Calculated properties

Calculations on ScZr₂VN₄ (I4/mmm, No. 139) (compare: mixture) with RPBE yield a V0 (RPBE) of 11.54 Å3/atom, a RPBE formation energy of -1.393 eV atom⁻¹ and a maximum local magnetic moment (RPBE) of 1.56 μB.